Ca₂Si in P6₃/mmc; r2SCAN; interband transition threshold: 0.51 eV; opaque-surface solar absorptance α_sol: 55 %; fraction of daylight transmitted by a 10-nm-thick film: 19 %; hyperbolic window width: 0.00 eV; mean ε2 over 800–2500 nm (interband only, no Drude term): 4.2